Calculated properties

[r2SCAN] orthorhombic Ca3InP3 [Pnma]: one-dimensional rms displacement of Ca atoms at 298 K = 0.103 Å, one-dimensional rms displacement of In atoms at 298 K = 0.093 Å, one-dimensional rms displacement of P atoms at 298 K = 0.095 Å
[r2SCAN+U] rhombohedral MgCoFe4O8 [R3m]: one-dimensional rms displacement of Mg atoms at 298 K = 0.071 Å, one-dimensional rms displacement of Co atoms at 298 K = 0.069 Å, one-dimensional rms displacement of Fe atoms at 298 K = 0.066 Å, one-dimensional rms displacement of O atoms at 298 K = 0.071 Å
[r2SCAN] monoclinic SnIrS [P21/c]: one-dimensional rms displacement of Sn atoms at 298 K = 0.068 Å, one-dimensional rms displacement of Ir atoms at 298 K = 0.061 Å, one-dimensional rms displacement of S atoms at 298 K = 0.069 Å
[r2SCAN] tetragonal HfP2S6 [P42/m]: one-dimensional rms displacement of Hf atoms at 298 K = 0.108 Å, one-dimensional rms displacement of P atoms at 298 K = 0.106 Å, one-dimensional rms displacement of S atoms at 298 K = 0.128 Å
[r2SCAN] rhombohedral Li5NCl2 [R-3m]: one-dimensional rms displacement of Li atoms at 298 K = 0.136 Å, one-dimensional rms displacement of N atoms at 298 K = 0.090 Å, one-dimensional rms displacement of Cl atoms at 298 K = 0.114 Å
[r2SCAN] orthorhombic YGe3 [Cmcm]: one-dimensional rms displacement of Y atoms at 298 K = 0.073 Å, one-dimensional rms displacement of Ge atoms at 298 K = 0.092 Å
[r2SCAN] hexagonal Na3La9O3(BO3)8 [P-62m]: one-dimensional rms displacement of Na atoms at 298 K = 0.127 Å, one-dimensional rms displacement of La atoms at 298 K = 0.070 Å, one-dimensional rms displacement of B atoms at 298 K = 0.076 Å, one-dimensional rms displacement of O atoms at 298 K = 0.093 Å
[r2SCAN] rhombohedral CsClO3 [R3m]: one-dimensional rms displacement of Cs atoms at 298 K = 0.157 Å, one-dimensional rms displacement of Cl atoms at 298 K = 0.144 Å, one-dimensional rms displacement of O atoms at 298 K = 0.179 Å
[r2SCAN+rVV10] hexagonal LiClO4·3H2O [P63mc]: one-dimensional rms displacement of Li atoms at 298 K = 0.141 Å, one-dimensional rms displacement of H atoms at 298 K = 0.212 Å, one-dimensional rms displacement of Cl atoms at 298 K = 0.123 Å, one-dimensional rms displacement of O atoms at 298 K = 0.150 Å
[r2SCAN] rhombohedral Ni3AuSi6 [R-3m]: one-dimensional rms displacement of Ni atoms at 298 K = 0.068 Å, one-dimensional rms displacement of Au atoms at 298 K = 0.114 Å, one-dimensional rms displacement of Si atoms at 298 K = 0.072 Å
[r2SCAN] tetragonal Li2PdF6 [P42/mnm]: one-dimensional rms displacement of Li atoms at 298 K = 0.124 Å, one-dimensional rms displacement of Pd atoms at 298 K = 0.078 Å, one-dimensional rms displacement of F atoms at 298 K = 0.112 Å
[r2SCAN] RhO2 [P42/mnm]: one-dimensional rms displacement of Rh atoms at 298 K = 0.046 Å, one-dimensional rms displacement of O atoms at 298 K = 0.067 Å
[r2SCAN] cubic LiBa4Sb3O12 [Im-3m]: one-dimensional rms displacement of Li atoms at 298 K = 0.187 Å, one-dimensional rms displacement of Ba atoms at 298 K = 0.081 Å, one-dimensional rms displacement of Sb atoms at 298 K = 0.055 Å, one-dimensional rms displacement of O atoms at 298 K = 0.090 Å
[r2SCAN+rVV10] monoclinic Ba2SnTe2S2 [P21/m]: one-dimensional rms displacement of Ba atoms at 298 K = 0.122 Å, one-dimensional rms displacement of Sn atoms at 298 K = 0.110 Å, one-dimensional rms displacement of Te atoms at 298 K = 0.143 Å, one-dimensional rms displacement of S atoms at 298 K = 0.118 Å
[r2SCAN] orthorhombic CuMg3Sn2S8 [Imm2]: one-dimensional rms displacement of Cu atoms at 298 K = 0.113 Å, one-dimensional rms displacement of Mg atoms at 298 K = 0.108 Å, one-dimensional rms displacement of Sn atoms at 298 K = 0.097 Å, one-dimensional rms displacement of S atoms at 298 K = 0.097 Å
[r2SCAN+U+rVV10] Cs3MnCl5 [I4/mcm]: one-dimensional rms displacement of Cs atoms at 298 K = 0.165 Å, one-dimensional rms displacement of Mn atoms at 298 K = 0.151 Å, one-dimensional rms displacement of Cl atoms at 298 K = 0.183 Å